According to r²SCAN, Mg<sub>2</sub>AgZnGa (space group P2<sub>1</sub>/m, #11) has a volume of the unit cell (Z = 2) of 180.7 Å³.
According to rev-vdW-DF2, Ni<sub>3</sub>Zn<sub>3</sub>Si (space group R-3m, #166) has a volume of the unit cell (hexagonal axes) of 270.4 Å³, a number of atoms in the cell of 21 and a volume per atom of 12.88 Å³.
At the HSE level, La2ThO4Te (space group P4/mmm) shows a volume of the unit cell of 153.4 Å³, a number of formula units Z of 1 and a volume per atom of 19.17 Å³.
At the r²SCAN level, Ti<sub>5</sub>Si<sub>2</sub>O (space group P2<sub>1</sub>/m, #11) shows a volume of the unit cell of 223.0 Å³ and a number of formula units Z of 2.